Zn3(BO3)2 (space group P-1); r²SCAN; conventional cell volume (44 atoms): 496.8 Å³; volume per atom: 11.29 Å³
In2Se2BrI (space group Cm); rVV10 (remark: doubtful: it relaxed to a cell whose proportions differ from the given one's by over 8%); cell volume V: 400.4 Å³; number of formula units Z: 2
Sr3SSe2 (space group Immm, no. 71); PBEsol; unit cell volume (Z = 2): 344.1 Å³; volume per atom: 28.67 Å³
NaHg2InBr4 (space group P1, no. 1); r2SCAN+rVV10; unit cell volume: 262.6 Å³; number of formula units Z: 1
Zn2Mn3O8 (space group P63mc); HSE06; cell volume V: 264.4 Å³; number of formula units Z: 2
Bi2O2Te (space group Fmmm, no. 69); r²SCAN; cell volume: 407.8 Å³; number of formula units Z: 4
TaWC2 (space group P4/mmm); PET-OMat-S (machine-learned potential); unit-cell volume: 43.46 Å³; number of atoms in the cell: 4
Si2CGe (space group R3m, no. 160); PBE; unit cell volume (hexagonal axes, 12 atoms): 195.3 Å³
IrTe6Cl3 (space group R-3c, no. 167); r2SCAN+rVV10; cell volume V (hexagonal axes): 1748 Å³; number of atoms in the cell: 60
klockmannite CuSe (space group P6_3/mmc, no. 194); r2SCAN+D3(BJ); volume of the unit cell (12 atoms): 234.0 Å³
SrAg2GeS4 (space group Pmn2_1, no. 31); HSE06; conventional cell volume: 394.8 Å³; number of atoms in the cell: 16
AuCuSn2 (space group P-3m1, no. 164); PBEsol; unit cell volume (4 atoms): 81.31 Å³